Calculated properties

PET-OMat-S (machine-learned potential) predicts that Ti2Mo2CN (I-4m2, tetragonal) has a unit cell volume (12 atoms) of 153.1 Å³.
EAM (force field) gives TiNi6Al (P4/mmm) a unit cell volume (8 atoms) of 97.25 Å³.
DFT-r2SCAN predicts that Sc2GeS (R-3m, rhombohedral) has a unit cell volume (hexagonal axes) of 233.8 Å³, a number of atoms in the cell of 12 and a volume per atom of 19.48 Å³.
DFT-r2SCAN predicts that Al3C2 (P-3m1, trigonal) has a unit cell volume (Z = 14) of 835.8 Å³ and a volume per atom of 11.94 Å³.
optB88-vdW predicts that Al3BiTe2 (I4/mmm, tetragonal) has a unit cell volume of 320.0 Å³, a number of atoms in the cell of 12 and a volume per atom of 26.67 Å³.
DFT-PBEsol gives MnCuGa (P63/mmc) a unit cell volume (Z = 2) of 75.93 Å³.
HSEsol predicts that AlHfPd2 (P4/mmm, tetragonal) has a unit cell volume of 62.77 Å³, a number of formula units Z of 1 and a volume per atom of 15.69 Å³.
DFT-r2SCAN gives Mg5ZnO6 (P-6m2) a unit cell volume (12 atoms) of 132.1 Å³.
r2SCAN+U gives Bi2NiTiO6 (P21/c, monoclinic) a unit cell volume (Z = 2) of 239.8 Å³.
DFT-r2SCAN gives VZnAl2 (I-4m2, tetragonal) a unit cell volume of 114.6 Å³ and a number of formula units Z of 2.
DFT-r2SCAN gives Hf3NbC2Si2 (P3m1, trigonal) a unit cell volume of 119.9 Å³, a number of formula units Z of 1 and a volume per atom of 14.98 Å³.
DFT-HSE06 predicts that ZnAl2SnN4 (Pm, monoclinic) has a unit cell volume (Z = 1) of 95.15 Å³.
r2SCAN+rVV10 gives LiCu3 (R-3m, rhombohedral) a unit cell volume (hexagonal axes, Z = 3) of 136.5 Å³.
AM05 gives Ta3Mo (P4/mmm) a unit cell volume of 67.91 Å³ and a number of formula units Z of 1.
r2SCAN+U gives FeScRuO5 (P21/c, monoclinic) a unit cell volume of 340.2 Å³ and a number of formula units Z of 4.
DFT-HSE06 gives BaScP (P4/nmm) a unit cell volume of 191.9 Å³ and a number of atoms in the cell of 6.